Calculated properties

CsNa2WBr8 (P-1)
functional: r2SCAN+U+rVV10
mean electron mass: 2.70 m_e

ScO2 (C2/m), N on O's site, site 4i at 0.4 0 0.55
functional: r2SCAN with HSE06 band edges
remark: further charges may be stable
transition level above valence band (+3/+1): 0.07 eV
transition level below conduction band (+3/+1): 5.25 eV
transition level above valence band (+1/0): 1.98 eV
transition level below conduction band (+1/0): 3.34 eV
transition level above valence band (0/-1): 2.50 eV
transition level below conduction band (0/-1): 2.81 eV

triclinic CuClF2 (P-1, #2)
functional: r2SCAN+rVV10 shifted to the HSE06 gap
refractive index at 589 nm (at 26° from c): 1.52
refractive index at 589 nm (at 36° from a): 1.60
refractive index at 589 nm (at 21° from b): 1.82

trigonal Hf5Au6In7 (P3m1, #156)
functional: r²SCAN
calculated band gap: 0.00 eV

trigonal sodium hexachloroplumbate(IV) (P-3m1, #164)
functional: GGA-PBEsol
lowest optical phonon at the zone centre (negative if imaginary): -69.54 cm⁻¹
mean electronic relative permittivity: 2.804
long-wavelength refractive index (mean over directions): 1.675

monoclinic CoAg (P2_1/m, #11)
functional: GGA-PBEsol
density: 10.06 g/cm³
mean distance to the nearest neighbour: 2.482 Å
lattice constant a: 2.670 Å
lattice constant b: 4.025 Å
lattice constant c: 5.285 Å
β of the conventional cell: 104.2 °

cubic Ba2PtHfO6 (Fm-3m, #225)
functional: r²SCAN
vibrational free energy (50 K): 57 meV/atom
vibrational free energy (100 K): 55 meV/atom
vibrational free energy (200 K): 43 meV/atom
vibrational free energy (298 K): 23 meV/atom
vibrational free energy (600 K): -77 meV/atom
vibrational free energy (1000 K): -265 meV/atom

trigonal LaNiPuO6 (P-31c, #163)
functional: r2SCAN+U
net moment: 0.00 μB/atom

trigonal AuAg5Sn6 (P-3m1, #164)
functional: r²SCAN
density of states within about 0.4 eV of the Fermi level: 0.344 states/eV per atom

cubic caesium hexachlororuthenate(IV) (Fm-3m, #225)
functional: r2SCAN+rVV10
energy above hull: 0.0 meV/atom
cohesive energy: 3.41 eV/atom
density: 3.72 g/cm³

orthorhombic TiNbO4 (Cmmm, #65)
functional: r2SCAN+U
interband ε2 (0.5 eV): 6.2
interband ε2 (0.75 eV): 4.9
interband ε2 (1 eV): 3.3
interband ε2 (1.25 eV): 3.1
interband ε2 (1.5 eV): 2.9
interband ε2 (2 eV): 1.1

orthorhombic silver sesquioxide (Fdd2, #43), Ag vacancy defect, μi fixed by the host's decomposition phases
functional: r2SCAN with HSE06 band edges
formation energy with Fermi level at valence band top (charge +2): 0.84 eV
formation energy with Fermi level at valence band top (charge +1): 1.03 eV
formation energy with Fermi level at valence band top (charge -1): 4.11 eV
formation energy with Fermi level at valence band top (charge -2): 6.03 eV

rhombohedral Cd4Hg3S6Se (R3m, #160)
functional: r²SCAN
hole mass (harmonic mean over directions): 0.190 m_e

tetragonal Ag2MgSnS4 (P-42m, #111)
functional: r²SCAN
static permittivity: 8.5

ZrTa4Ir5 (P4/mmm)
functional: r²SCAN
resistivity times mean free path along worst axis: 10.1 ×10⁻¹⁶ Ω m²

monoclinic stannous phosphite (Cc, #9)
functional: r2SCAN+rVV10
vibrational free energy (50 K): 110 meV/atom
vibrational free energy (100 K): 107 meV/atom
vibrational free energy (200 K): 97 meV/atom
vibrational free energy (298 K): 80 meV/atom
vibrational free energy (1000 K): -157 meV/atom